{"compound": "Co₇Ni₂Al", "space_group": "P4/mmm", "system": "double counting: fixed, bands: r2scan, kelvin: 600", "method": "r²SCAN+DMFT at 600 K with a fixed double counting", "magnetic-ion PDOS normalized to the total DOS at the poorer DMFT gap edge (0 when the gap is absent or determined by a wide band) [%]": 0.00, "mean persistent Co moment (DMFT) [Bohr magnetons]": 0.96}
{"compound": "Sr₂RhSi₃", "space_group": "Fmmm", "method": "DFT-r2SCAN", "wavelength of the dip in R(λ) [nm]": 520, "reflectivity at the dip [%]": 36}
{"compound": "Pb₅HgS₃Te₃", "space_group": "P3m1", "method": "DFT-PBEsol", "E_f [eV/atom]": -0.36}
{"compound": "Zr₇N₈", "space_group": "P1̄", "method": "DFT-HSE06", "calculated energy gap [eV]": 0.00}
{"compound": "monoclinic hafnium oxide", "system": "Ba atom occupying a Hf lattice site neighboring a Sn atom occupying a Hf lattice site (Ba(Hf)–Sn(Hf))", "method": "DFT-HSE06", "remark": "the host may rearrange around Ba_Hf–Sn_Hf(+1); a lower state of Ba_Hf–Sn_Hf(+1) may be missing", "M_tot (q = +1) [Bohr magnetons]": 1}
{"compound": "NiCuTe", "space_group": "F4̄3m", "system": "under 15 GPa pressure", "method": "DFT-r2SCAN", "lowest optical phonon frequency at Γ (imaginary shown as negative) [cm^-1]": 158.2}
{"compound": "Sr2TbAlSe5", "space_group": "Cmc21", "system": "Mg on Al's site", "method": "r²SCAN+rVV10 with HSE06 band edges", "zero-phonon line for electron capture in charge state 0 [eV]": 1.90, "Franck–Condon shift for electron capture at charge 0 [eV]": 0.85, "average vibrational quantum for electron capture by a centre of charge 0 [meV]": 18, "lower bound on the Huang–Rhys factor S for electron capture in charge state 0": 46.3, "classical activation energy for non-radiative electron capture by a centre of charge 0 [eV]": 0.32, "emission maximum assuming radiative electron capture by a center of charge 0 [eV]": 1.05}
{"compound": "Cs2MnBr4", "space_group": "Pnma", "method": "r²SCAN+U+rVV10", "E_f [eV/atom]": -1.74}